Calculated properties

| crystal | symmetry | method | energy above hull [meV/atom] | cohesive energy [eV/atom] | states at Fermi level [per eV per atom] | unenhanced Sommerfeld coefficient [mJ/(mol K²)] | density [g/cm³] |
|---|---|---|---|---|---|---|---|
| YGaAl | C2/m | r2SCAN meta-GGA | 34 | 4.16 | 0.50 | 3.57 | 5.01 |